Calculated properties

We ran r²SCANh on Heusler Co2FeGe [Fm-3m] and found that its cell volume V is 184.8 Å³ and its number of formula units Z is 4.